DFT results

Compound & Space group & Theory & Remark & Result \\
\hline
cubic YSn$_{3}$ & - & r2SCAN meta-GGA & - & unit cell volume 103.5 Å³; number of formula units Z 1; volume per atom 25.89 Å³ \\
NbNi$_{3}$ & #59 & DFT (PBEsol) & - & unit cell volume 95.02 Å³; number of formula units Z 2; volume per atom 11.88 Å³ \\
zinc-blende CdSe & #216 & Stillinger-Weber (force field) & - & cell volume V (8 atoms) 221.4 Å³; volume per atom 27.68 Å³ \\
MgCdZn$_{4}$Te$_{6}$ & #156 & HSE06 hybrid DFT & - & conventional cell volume 368.9 Å³; number of atoms in the cell 12 \\
MgInNO & #26 & SevenNet-l3i5 (machine-learned potential) & - & conventional cell volume 115.8 Å³; number of formula units Z 2 \\
Mg$_{2}$NF & #166 & DFT (PBEsol) & - & volume of the conventional unit cell (hexagonal axes) 132.8 Å³; number of atoms in the cell 12; volume per atom 11.06 Å³ \\
Rb$_{2}$AgPdCl$_{5}$ & #65 & HSE06 hybrid DFT & - & cell volume 552.1 Å³; number of atoms in the cell 18 \\
Ca$_{3}$LaMnBi$_{5}$ & #11 & r2SCAN meta-GGA & - & unit cell volume 1277 Å³; number of formula units Z 4; volume per atom 31.93 Å³ \\
In3GaP3As & P3m1 & DFT-LDA & - & unit cell volume 195.8 Å³; number of formula units Z 1 \\
tetragonal BiOI & - & r2SCAN+D4 & - & unit cell volume (6 atoms) 149.3 Å³ \\
Pb$_{3}$HgTe$_{4}$ & #6 & SevenNet-l3i5 (machine-learned potential) & doubtful: it relaxed to a cell whose proportions differ from the given one's by over 8% & volume of the unit cell (8 atoms) 352.7 Å³; volume per atom 44.08 Å³ \\
ScNiAs$_{2}$ & #164 & r2SCAN meta-GGA & - & conventional cell volume (4 atoms) 68.36 Å³ \\
PtCu$_{4}$ & #87 & MEAM (force field) & - & volume of the unit cell 125.0 Å³; number of formula units Z 2 \\
Cu3Se2Cl & Cc & r2SCAN meta-GGA & - & conventional cell volume 484.1 Å³; number of formula units Z 4; volume per atom 20.17 Å³ \\
ScP & #216 & HSE06+D3 & - & unit-cell volume (Z = 4) 199.6 Å³ \\
Ru$_{2}$Sn$_{3}$Pb & #42 & r2SCAN+rVV10 & - & unit cell volume (Z = 4) 477.0 Å³ \\
Fe2Rh5Si & Pbam & r2SCAN meta-GGA & - & unit cell volume (16 atoms) 212.8 Å³ \\
Zn$_{2}$V$_{2}$O$_{7}$ & #2 & r2SCAN meta-GGA & - & cell volume 264.2 Å³; number of formula units Z 2 \\
PdNiIn2 & Fm-3m & HSE06 hybrid DFT & - & volume of the unit cell (Z = 4) 262.3 Å³; volume per atom 16.39 Å³ \\
TmZn & Pm-3m & HSE06+D3 & - & unit cell volume (Z = 1) 41.28 Å³ \\
FrRuCl4F2 & P-1 & DFT (PBEsol) & not the ground state; doubtful & cell volume (Z = 1) 205.6 Å³; volume per atom 25.70 Å³ \\
Ge$_{2}$S$_{3}$Se & #44 & MACE-MPA-0 (machine-learned potential) & - & cell volume (24 atoms) 496.4 Å³ \\
RhPb2 & I4/mcm & r2SCAN meta-GGA & - & unit cell volume (Z = 4) 266.9 Å³; volume per atom 22.24 Å³ \\
Gd2MnFeC4 & Pmm2 & r2SCAN meta-GGA & - & cell volume V 102.5 Å³; number of atoms in the cell 8 \\
CsBiO$_{2}$ & #15 & r2SCAN meta-GGA & - & conventional cell volume 393.0 Å³; number of atoms in the cell 16 \\
Ag2HgSiS4 & I-42m & r2SCAN meta-GGA & - & conventional cell volume 358.6 Å³; number of atoms in the cell 16; volume per atom 22.41 Å³ \\
C9H14I6N2O4 & P21 & rVV10 & - & unit cell volume 1014 Å³; number of atoms in the cell 70 \\
dolomite-type LuCr(BO$_{3}$)$_{2}$ & - & r2SCAN+U & - & conventional cell volume (hexagonal axes, 30 atoms) 297.6 Å³; volume per atom 9.920 Å³ \\
CeLi$_{2}$In & #225 & r2SCAN meta-GGA & - & volume of the conventional unit cell (Z = 4) 344.3 Å³; volume per atom 21.52 Å³ \\
ScAlN2 & R3m & PET-OMAD-S (machine-learned potential) & - & volume of the conventional unit cell (hexagonal axes) 147.9 Å³; number of formula units Z 3 \\
La$_{2}$HfO$_{5}$ & #62 & r2SCAN meta-GGA & - & volume of the unit cell (Z = 4) 524.5 Å³ \\
RbKUF$_{6}$ & #163 & r2SCAN+U & - & unit cell volume (18 atoms) 396.4 Å³ \\